First-principles data

1. LiBaGe2 (space group Pnma), holes: HSE06 + spin-orbit coupling maximum power factor per unit relaxation time (PF/τ) at 300 K 0.0067 ×10¹⁰ W/(m K² s), maximum power factor per unit relaxation time (PF/τ) at 600 K 0.038 ×10¹⁰ W/(m K² s), maximum power factor per unit relaxation time (PF/τ) at 900 K 0.16 ×10¹⁰ W/(m K² s)
2. rhombohedral CsF3Pb, holes: r2SCAN + spin-orbit coupling peak τ-scaled power factor σS²/τ at 600 K under the constraint abs(S) ≥ 100 μV K⁻¹ 9.4 ×10¹⁰ W/(m K² s), peak τ-scaled power factor σS²/τ at 900 K under the constraint abs(S) ≥ 100 μV K⁻¹ 20 ×10¹⁰ W/(m K² s)
3. AgP2 (space group P21/c), holes: HSE06 + spin-orbit coupling peak τ-scaled power factor σS²/τ at 300 K under the constraint abs(S) ≥ 100 μV K⁻¹ 3.7 ×10¹⁰ W/(m K² s), peak τ-scaled power factor σS²/τ at 600 K under the constraint abs(S) ≥ 100 μV K⁻¹ 25 ×10¹⁰ W/(m K² s)
4. Ba2Ca2SSb2 (space group I4/mmm), mobile electrons: HSE06 + spin-orbit coupling maximum power factor per unit relaxation time (PF/τ) at 300 K 2.8 ×10¹⁰ W/(m K² s), maximum power factor per unit relaxation time (PF/τ) at 600 K 7.7 ×10¹⁰ W/(m K² s), maximum power factor per unit relaxation time (PF/τ) at 900 K 13 ×10¹⁰ W/(m K² s)
5. GaNbO4 (space group C2/m), holes: HSE06 + spin-orbit coupling maximum power factor per unit relaxation time (PF/τ) at 300 K 20 ×10¹⁰ W/(m K² s), maximum power factor per unit relaxation time (PF/τ) at 600 K 35 ×10¹⁰ W/(m K² s), maximum power factor per unit relaxation time (PF/τ) at 900 K 43 ×10¹⁰ W/(m K² s)
6. BeMgS2 (space group Cm), holes: r2SCAN + spin-orbit coupling maximum power factor per unit relaxation time (PF/τ) at 300 K 10 ×10¹⁰ W/(m K² s), maximum power factor per unit relaxation time (PF/τ) at 600 K 27 ×10¹⁰ W/(m K² s), maximum power factor per unit relaxation time (PF/τ) at 900 K 48 ×10¹⁰ W/(m K² s)
7. HgSO4 (space group Pmn21), holes: r2SCAN + spin-orbit coupling maximum power factor per unit relaxation time (PF/τ) at 300 K 30 ×10¹⁰ W/(m K² s), maximum power factor per unit relaxation time (PF/τ) at 600 K 59 ×10¹⁰ W/(m K² s), maximum power factor per unit relaxation time (PF/τ) at 900 K 74 ×10¹⁰ W/(m K² s)
8. GaAl4Sb5 (space group Imm2), holes: r2SCAN + spin-orbit coupling (remark: The undoped crystal's own electrons and holes change the coefficient by 10 μV/K or more up to 10¹⁸ per cm³ at 900 K, and the second set's often at heavier doping and lower temperature too. Those values hang on the gap, and on giving electrons and holes the same relaxation time. r2SCAN usually makes a gap too narrow. HSE06 gives these bands a gap of 1.38 eV) peak τ-scaled power factor σS²/τ at 900 K under the constraint abs(S) ≥ 100 μV K⁻¹ 32 ×10¹⁰ W/(m K² s)
9. Ca2NSbSr (space group P4/mmm), holes: HSE06 + spin-orbit coupling maximum power factor per unit relaxation time (PF/τ) at 300 K 3.9 ×10¹⁰ W/(m K² s), maximum power factor per unit relaxation time (PF/τ) at 600 K 11 ×10¹⁰ W/(m K² s), maximum power factor per unit relaxation time (PF/τ) at 900 K 23 ×10¹⁰ W/(m K² s)
10. chalcopyrite As2CdSi (space group I-42d), holes: r2SCAN + spin-orbit coupling maximum power factor per unit relaxation time (PF/τ) at 300 K 13 ×10¹⁰ W/(m K² s), maximum power factor per unit relaxation time (PF/τ) at 600 K 37 ×10¹⁰ W/(m K² s), maximum power factor per unit relaxation time (PF/τ) at 900 K 57 ×10¹⁰ W/(m K² s)
11. KO2Y (space group R-3m), holes: HSE06 + spin-orbit coupling maximum power factor per unit relaxation time (PF/τ) at 300 K 33 ×10¹⁰ W/(m K² s), maximum power factor per unit relaxation time (PF/τ) at 600 K 50 ×10¹⁰ W/(m K² s), maximum power factor per unit relaxation time (PF/τ) at 900 K 57 ×10¹⁰ W/(m K² s)
12. BaFGaO4Sr2 (space group I4/mcm), holes: r2SCAN + spin-orbit coupling maximum power factor per unit relaxation time (PF/τ) at 300 K 15 ×10¹⁰ W/(m K² s), maximum power factor per unit relaxation time (PF/τ) at 600 K 20 ×10¹⁰ W/(m K² s), maximum power factor per unit relaxation time (PF/τ) at 900 K 21 ×10¹⁰ W/(m K² s)
13. KBe2B3O7 (space group C2/c), holes: r2SCAN + spin-orbit coupling maximum power factor per unit relaxation time (PF/τ) at 300 K 12 ×10¹⁰ W/(m K² s), maximum power factor per unit relaxation time (PF/τ) at 600 K 18 ×10¹⁰ W/(m K² s), maximum power factor per unit relaxation time (PF/τ) at 900 K 19 ×10¹⁰ W/(m K² s)
14. Na2O3Zn2 (space group P21/c), holes: HSE06 + spin-orbit coupling peak τ-scaled power factor σS²/τ at 300 K under the constraint abs(S) ≥ 100 μV K⁻¹ 7.9 ×10¹⁰ W/(m K² s)
15. Ba2BiPZn (space group P21/m), holes: r2SCAN + spin-orbit coupling (remark: The undoped crystal's own electrons and holes change the coefficient by 10 μV/K or more up to 10¹⁸ per cm³ at 600 K and up to 10¹⁹ at 900 K, and the second set's often at heavier doping and lower temperature too. Those values hang on the gap, and on giving electrons and holes the same relaxation time. r2SCAN usually makes a gap too narrow. HSE06 gives these bands a gap of 0.64 eV) maximum power factor per unit relaxation time (PF/τ) at 300 K 3.8 ×10¹⁰ W/(m K² s), maximum power factor per unit relaxation time (PF/τ) at 600 K 11 ×10¹⁰ W/(m K² s), maximum power factor per unit relaxation time (PF/τ) at 900 K 17 ×10¹⁰ W/(m K² s)
16. Al5O3N3 (space group Pmm2), electrons: HSE06 + spin-orbit coupling maximum power factor per unit relaxation time (PF/τ) at 300 K 5.5 ×10¹⁰ W/(m K² s), maximum power factor per unit relaxation time (PF/τ) at 600 K 19 ×10¹⁰ W/(m K² s), maximum power factor per unit relaxation time (PF/τ) at 900 K 38 ×10¹⁰ W/(m K² s)
17. Mg2Ge2As3P (space group C2), holes: r2SCAN + spin-orbit coupling peak τ-scaled power factor σS²/τ at 300 K under the constraint abs(S) ≥ 100 μV K⁻¹ 8.5 ×10¹⁰ W/(m K² s)
18. Bi2O2S (space group P-3m1), holes: r2SCAN + spin-orbit coupling maximum power factor per unit relaxation time (PF/τ) at 300 K 28 ×10¹⁰ W/(m K² s), maximum power factor per unit relaxation time (PF/τ) at 600 K 63 ×10¹⁰ W/(m K² s), maximum power factor per unit relaxation time (PF/τ) at 900 K 84 ×10¹⁰ W/(m K² s)
19. Au2BaS4Si (space group I222), mobile electrons: HSE06 + spin-orbit coupling peak τ-scaled power factor σS²/τ at 300 K under the constraint abs(S) ≥ 100 μV K⁻¹ 2.4 ×10¹⁰ W/(m K² s), peak τ-scaled power factor σS²/τ at 600 K under the constraint abs(S) ≥ 100 μV K⁻¹ 6.6 ×10¹⁰ W/(m K² s), peak τ-scaled power factor σS²/τ at 900 K under the constraint abs(S) ≥ 100 μV K⁻¹ 15 ×10¹⁰ W/(m K² s)
20. Al3BN4 (space group Cm), mobile electrons: r2SCAN + spin-orbit coupling maximum power factor per unit relaxation time (PF/τ) at 300 K 7.3 ×10¹⁰ W/(m K² s), maximum power factor per unit relaxation time (PF/τ) at 600 K 25 ×10¹⁰ W/(m K² s), maximum power factor per unit relaxation time (PF/τ) at 900 K 48 ×10¹⁰ W/(m K² s)
21. In2P4SnZn (space group I-42m), mobile electrons: HSE06 + spin-orbit coupling maximum power factor per unit relaxation time (PF/τ) at 300 K 3.7 ×10¹⁰ W/(m K² s), maximum power factor per unit relaxation time (PF/τ) at 600 K 15 ×10¹⁰ W/(m K² s), maximum power factor per unit relaxation time (PF/τ) at 900 K 35 ×10¹⁰ W/(m K² s)
22. ZnGa2Se4 (space group P-42m), electrons: r2SCAN + spin-orbit coupling peak τ-scaled power factor σS²/τ at 300 K under the constraint abs(S) ≥ 100 μV K⁻¹ 1.6 ×10¹⁰ W/(m K² s), peak τ-scaled power factor σS²/τ at 600 K under the constraint abs(S) ≥ 100 μV K⁻¹ 10 ×10¹⁰ W/(m K² s), peak τ-scaled power factor σS²/τ at 900 K under the constraint abs(S) ≥ 100 μV K⁻¹ 27 ×10¹⁰ W/(m K² s)
23. HfO4Zr (space group P21), holes: HSE06 + spin-orbit coupling maximum power factor per unit relaxation time (PF/τ) at 300 K 14 ×10¹⁰ W/(m K² s), maximum power factor per unit relaxation time (PF/τ) at 600 K 34 ×10¹⁰ W/(m K² s), maximum power factor per unit relaxation time (PF/τ) at 900 K 46 ×10¹⁰ W/(m K² s)
24. Cs3HO8Se2 phase III, holes: r2SCAN + spin-orbit coupling (remark: The holes are so heavy that they may hop rather than move in bands, which the calculation assumes) maximum power factor per unit relaxation time (PF/τ) at 300 K 7.5 ×10¹⁰ W/(m K² s), maximum power factor per unit relaxation time (PF/τ) at 600 K 7.3 ×10¹⁰ W/(m K² s), maximum power factor per unit relaxation time (PF/τ) at 900 K 6.5 ×10¹⁰ W/(m K² s)